Computed values

compound	symmetry	method	result
monoclinic Y6Nd6B5I49	C2	DFT (r2SCAN)	volume of the conventional unit cell (132 atoms) 6337 Å³; volume per atom 48.01 Å³
cubic AuCu3N	Pm-3m	optB88-vdW	volume of the conventional unit cell 61.87 Å³; number of formula units Z 1